crystal & symmetry & functional & result \\
\hline
tetragonal Ca-La-Mg compound CaLaMg & P4/nmm, tetragonal & r²SCAN & color coordinate L* 85; CIELAB a* 0.00; color parameter b* 7; chroma (C*$_{ab}$) 7 \\
orthorhombic La-Pd-Ag-Zn compound La$_2$PdAgZn$_4$ & Amm2, orthorhombic & r²SCAN & color coordinate L* 81; CIELAB a* -4; color parameter b* 6; chroma (C*$_{ab}$) 7 \\
Sr2CaAgN & P4/mmm & r2SCAN+rVV10 & color coordinate L* 55; CIELAB a* -1; color parameter b* -14; chroma (C*$_{ab}$) 14 \\
Ca3Ag3AsP2 & P-62m & r²SCAN & color coordinate L* 68; CIELAB a* 0.00; color parameter b* -9; chroma (C*$_{ab}$) 9 \\
monoclinic Au-In-Sn compound Au$_2$InSn & Pm, monoclinic & r²SCAN & color coordinate L* 91; CIELAB a* 1; color parameter b* 1; chroma (C*$_{ab}$) 2 \\
Mg6PtAg2 & P-3m1 & r²SCAN & color coordinate L* 92; CIELAB a* -1; color parameter b* 2; chroma (C*$_{ab}$) 2 \\
tetragonal Ba$_2$NiCuN (barium nickel copper nitride) & P4/mmm, tetragonal & r²SCAN & color coordinate L* 71; CIELAB a* -1; color parameter b* 1; chroma (C*$_{ab}$) 1 \\
orthorhombic Fe-Ni-Cu compound FeNi$_4$Cu & Pmmm, orthorhombic & r²SCAN & color coordinate L* 85; CIELAB a* -1; color parameter b* 3; chroma (C*$_{ab}$) 3 \\
hexagonal UTaB$_4$ (uranium tantalum boride) & P6/mmm, hexagonal & r²SCAN & color coordinate L* 79; CIELAB a* 1; chroma (C*$_{ab}$) 2 \\
orthorhombic Ca$_3$PdSi$_3$ (calcium palladium silicide) & Cmcm, orthorhombic & r²SCAN & color coordinate L* 76; CIELAB a* -1; color parameter b* 3; chroma (C*$_{ab}$) 4 \\
hexagonal Hf-Cu-Zn compound HfCu$_2$Zn & P6$_3$/mmc, hexagonal & r²SCAN & color coordinate L* 73; CIELAB a* -3; color parameter b* -3; chroma (C*$_{ab}$) 4 \\
tetragonal Ca-Mg-Zn compound CaMg$_2$Zn & P4/nmm, tetragonal & r²SCAN & color coordinate L* 93; CIELAB a* -2; color parameter b* 4; chroma (C*$_{ab}$) 5 \\
Pd3Cu2In & Cmmm & r²SCAN & color coordinate L* 81; CIELAB a* -1; color parameter b* 4; chroma (C*$_{ab}$) 4 \\
tetragonal Y-Mg-Au-Zn compound Y$_2$MgAu$_4$Zn$_3$ & P$\bar{4}$m2, tetragonal & r²SCAN & color coordinate L* 84; CIELAB a* 3; color parameter b* 18; chroma (C*$_{ab}$) 18 \\
orthorhombic Ca-Pd-Pt compound Ca$_2$PdPt$_2$ & Immm, orthorhombic & r²SCAN & color coordinate L* 72; CIELAB a* 5; color parameter b* -1; chroma (C*$_{ab}$) 5 \\
tetragonal Nb$_4$GeB & P4/mcc, tetragonal & r²SCAN & color coordinate L* 80; CIELAB a* 1; color parameter b* 3; chroma (C*$_{ab}$) 3 \\
orthorhombic Sr$_4$CuAgN$_2$ (strontium copper silver nitride) & Amm2, orthorhombic & r²SCAN & color coordinate L* 73; CIELAB a* 0.00; color parameter b* 6; chroma (C*$_{ab}$) 6 \\
orthorhombic Rh-Ir-Zn compound Rh$_4$IrZn & Pmmm, orthorhombic & r²SCAN & color coordinate L* 91; CIELAB a* 0.00; color parameter b* 4; chroma (C*$_{ab}$) 4 \\
monoclinic La-Y-Rh compound La$_3$Y$_2$Rh$_2$ & C2/m, monoclinic & r²SCAN & color coordinate L* 77; CIELAB a* 1; color parameter b* 4; chroma (C*$_{ab}$) 4 \\
La2Ni2Pd5In & P4/mbm & r²SCAN & color coordinate L* 78; CIELAB a* 2; color parameter b* 2; chroma (C*$_{ab}$) 3 \\
tetragonal ScRh$_2$Ge (scandium rhodium germanide) & P4/mmm, tetragonal & r²SCAN & color coordinate L* 76; CIELAB a* 0.00; color parameter b* -4; chroma (C*$_{ab}$) 4 \\
ZrTi2N4 & Cmcm & r²SCAN & color coordinate L* 67; CIELAB a* -1; color parameter b* -7; chroma (C*$_{ab}$) 7 \\
La3Ni2IrZn3 & P-62m & r²SCAN & color coordinate L* 79; CIELAB a* 4; color parameter b* 2; chroma (C*$_{ab}$) 4 \\
hexagonal Y-Ir compound YIr$_2$ & P6$_3$/mmc, hexagonal & r²SCAN & color coordinate L* 83; CIELAB a* 0.00; color parameter b* 3; chroma (C*$_{ab}$) 3 \\